Calculated properties

Ba5Ho8Mn4O21 (I4/m, tetragonal) by r2SCAN+U -> max. spin moment in a sphere (excl. 4f moments) 3.96 Bohr magnetons, energy change from the most favourable altermagnetic order to the most favourable competing order -0.8 meV per magnetic atom
Sm2Cr2C3 (C2/m, monoclinic) by r2SCAN meta-GGA -> max. spin moment in a sphere (excl. 4f moments) 0.79 Bohr magnetons